Simulation summary

HfAuGa (P-6m2) | DFT (r2SCAN) | magnetic moment 0.00 μB per formula unit
Pd2Nb5W2N6 (R3m) | r2SCAN+rVV10 | magnetic moment 0.00 μB per formula unit
Tl2CoFeO6 (R3) | r2SCAN+U | magnetic moment 5.0 μB per formula unit
NaW2O6 (I4/mmm) | DFT (PBEsol) | magnetic moment 0.00 μB per formula unit
Ba2ThUS6 (P21/c) | r2SCAN+rVV10 | magnetic moment 2.0 μB per formula unit
Ca2MoO5 (C2) | DFT (r2SCAN) | magnetic moment 0.00 μB per formula unit
Cs2KMn3F9 (R3m) | DFT (r2SCAN) (remark: another spin order may be lower) | magnetic moment 5.00 μB per formula unit
orthorhombic SnSe (Pnma) | vdW-DF3-opt2 | magnetic moment 0.00 μB per formula unit
Mn2AgAu6 (C2/m) | DFT (r2SCAN) | magnetic moment 0.00 μB per formula unit
Fe2VGa (Fm-3m) | DFT (r2SCAN) | magnetic moment 0.00 μB per formula unit
SrMg3TiN4 (Cm) | DFT (r2SCAN) | magnetic moment 0.00 μB per formula unit
AmOBr (P4/nmm) | MS-B86bl | magnetic moment 6.0 μB per formula unit
VF3 (Pm-3m) | DFT (r2SCAN) | magnetic moment 2.0 μB per formula unit
InVTe3 (P21/m) | r2SCAN+rVV10 (remark: the magnetic order is undecided) | magnetic moment 2.30 μB per formula unit
Hf3VS4Se4 (P-3m1) | r2SCAN+D3(BJ) (remark: another spin order may be lower) | magnetic moment 1.06 μB per formula unit
Ag3VS4 (P42/n) | r2SCAN+rVV10 | magnetic moment 0.00 μB per formula unit
FeTaS2Se2 (P-6m2) | rVV10 (remark: another spin order may be lower) | magnetic moment 1.56 μB per formula unit
ullmannite-type BiIrTe | DFT (r2SCAN) | magnetic moment 0.00 μB per formula unit
GaO(NO3) (Pca21) | r2SCAN+rVV10 | magnetic moment 0.00 μB per formula unit
Sc3CuAu2Al3 (P-62m) | DFT (r2SCAN) | magnetic moment 0.00 μB per formula unit
Ba2LaTi3O9 (Cmmm) | r2SCAN+U | magnetic moment 1.00 μB per formula unit
Cs2MgBeCl6 (P-3m1) | DFT (r2SCAN) | magnetic moment 0.00 μB per formula unit
KGaCr2O8 (C2/m) | r2SCAN+rVV10 | magnetic moment 0.00 μB per formula unit
FeInCrS4 (Imma) | DFT (r2SCAN) (remark: the magnetic order is undecided) | magnetic moment 0.00 μB per formula unit
Ni2O3 (R-3) | r2SCAN+U | magnetic moment 2.0 μB per formula unit
Fe4Co3Pt (P4/mmm) | RPBE (remark: another spin order may be lower) | magnetic moment 16.92 μB per formula unit
Ti7V6N13 (R-3) | DFT (r2SCAN) | magnetic moment 0.00 μB per formula unit
Si2H6ClF (P21) | r2SCAN+D4 | magnetic moment 0.00 μB per formula unit
Co2NCl (Pna21) | r2SCAN+rVV10 | magnetic moment 0.00 μB per formula unit
Ta5Re2Ni2C3 (I4/mmm) | DFT (r2SCAN) | magnetic moment 0.00 μB per formula unit
TlMgVO4 (Pnma) | r2SCAN+rVV10 | magnetic moment 0.00 μB per formula unit
LaRhIn2 (Cmcm) | DFT (PBE) | magnetic moment 0.00 μB per formula unit